Computed values

According to r2SCAN, La<sub>2</sub>Cu<sub>5</sub>Si<sub>3</sub> (space group Ibam, no. 72) has a resistivity times mean free path along worst axis of 19.5 ×10⁻¹⁶ Ω m². According to r2SCAN, MgPd8As2 (space group Cm) has a resistivity times mean free path along worst axis of 26.9 ×10⁻¹⁶ Ω m². At the r2SCAN level, Mg<sub>5</sub>Pd (space group P4/mmm, no. 123) shows a resistivity times mean free path along worst axis of 13.5 ×10⁻¹⁶ Ω m². At the r2SCAN level, Ti<sub>2</sub>Fe<sub>3</sub>Ir (space group P6<sub>3</sub>/mmc, no. 194) shows a resistivity times mean free path along worst axis of 22.4 ×10⁻¹⁶ Ω m² and a spin polarisation of current of 23 %.